Calculated properties

tetragonal Cu2MgS4Sb in I-42m, no. 121, neutral missing Cu atom, 32-atom cell, from the pure elements by DFT (LDA) (remark: doubtful: it includes the strain energy of another functional's geometry) → formation energy 0.85 eV
hexagonal N7ScSi4Sr in P63mc, no. 186, neutral missing Sr atom, Sr-rich by DFT-r2SCAN → formation energy 7.37 eV
tetragonal PbTe3Tl4 in I4/mcm, no. 140, neutral missing Te atom, Te-rich by r²SCAN+rVV10 → formation energy 2.20 eV
GeInS3, neutral missing In atom in a sheet, 30-atom cell, from the pure elements by DFT-r2SCAN → formation energy 1.91 eV
monoclinic LaO12Y7 in C2/c, no. 15, neutral missing La atom, La-rich by DFT-r2SCAN → formation energy 13.63 eV
rhombohedral ordered Cd0.4Zn0.6S in R3m, no. 160, neutral missing Cd atom, Cd-rich by r²SCAN+rVV10 → formation energy 3.60 eV
rhombohedral Hf3Mg4N7 in R3, no. 146, neutral missing N atom, N-rich by DFT-r2SCAN → formation energy -0.64 eV
monoclinic F5LiSi in C2/c, no. 15, neutral missing Si atom, Si-rich by r²SCAN+rVV10 → formation energy 17.65 eV
monoclinic CdO7P2Rb2 in P21/c, no. 14, neutral missing Rb atom, site 4e at 0.24 0.02 0.39, Rb-rich by DFT-r2SCAN → formation energy 5.35 eV
Hf2Pt2AlSb in Fdd2, neutral Hf vacancy, 24-atom cell, from the pure elements by DFT-PBEsol → formation energy 4.34 eV
monoclinic Ga2Te5 in C2/m, no. 12, neutral missing Ga atom, 35-atom cell, Te-rich by BEEF-vdW (remark: doubtful: it includes the strain energy of another functional's geometry) → formation energy 1.28 eV
V3Cr5 in P4/mmm, neutral Cr vacancy (next to 9 Cr and 5 V), 32-atom cell, Cr-rich by DFT-HSE06 (remark: doubtful: it includes the strain energy of another functional's geometry) → formation energy 2.92 eV
tetragonal RuTi2W in P4/mmm, no. 123, neutral Ru antisite on the W site, 32-atom cell, from the pure elements by DFT-r2SCAN → formation energy -1.69 eV
trigonal At6VZr in P-31m, no. 162, neutral Zr self-interstitial, 24-atom cell, from the pure elements by r²SCAN+rVV10 (remark: doubtful: it includes the strain energy of another functional's geometry) → formation energy 0.81 eV
tetragonal Ba2CaO6Ru in I4/m, no. 87, neutral missing O atom (site 1 of 2), 30-atom cell, from the pure elements by DFT-HSE06 (remark: not the ground state; doubtful: it includes the strain energy of another functional's geometry) → formation energy 0.85 eV
monoclinic Al4Cu4Mo3 in Cm, no. 8, neutral Al antisite on the Mo site (site 3 of 3), 33-atom cell, from the pure elements by vdW-DF-cx (remark: doubtful: it includes the strain energy of another functional's geometry) → formation energy -0.38 eV
rhombohedral AlMn3Sc2 in R-3m, no. 166, neutral missing Al atom, 24-atom cell, from the pure elements by DFT-PBEsol → formation energy 2.86 eV
tetragonal Ca2GaPt4Si3 in P-4m2, no. 115, neutral missing Si atom (4-fold site), 40-atom cell, from the pure elements by N12 (remark: doubtful: it includes the strain energy of another functional's geometry) → formation energy 1.65 eV
trigonal C5NbSi3W in P3m1, no. 156, neutral missing Nb atom, 40-atom cell, from the pure elements by DFT (LDA) (remark: doubtful: it includes the strain energy of another functional's geometry) → formation energy 4.14 eV
rhombohedral GeMn4S8 in R-3m, no. 166, neutral N interstitial defect, 26-atom cell, from the pure elements by PET-OMat-S (machine-learned potential) → formation energy 2.12 eV
hexagonal AgAl3Ta2 in P63/mmc, no. 194, neutral missing Ag atom, 36-atom cell, from the pure elements by DFT-PBEsol → formation energy 0.86 eV
orthorhombic Al4As3In4Sb5 in Fmm2, no. 42, neutral As antisite on the Al site (next to 2 As and 2 Sb), 32-atom cell, from the pure elements by PET-OMAD-S (machine-learned potential) → formation energy 1.45 eV
trigonal AlH6LiRb2 in P-3m1, no. 164, neutral Al antisite on the Li site, 60-atom cell, from the pure elements by DFT (LDA) (remark: doubtful: it includes the strain energy of another functional's geometry) → formation energy 2.74 eV
monoclinic CHf4N4Nb in Cm, no. 8, neutral missing N atom (site 4 of 4), 30-atom cell, from the pure elements by optB88-vdW (remark: doubtful: it includes the strain energy of another functional's geometry) → formation energy 4.05 eV